First-principles data

Ti3Mn2Ag (P4/mmm) was studied in DFT (r2SCAN), where its resistivity at 300 K (a) equals 30 μΩ cm and its resistivity at 300 K (c) equals 28 μΩ cm.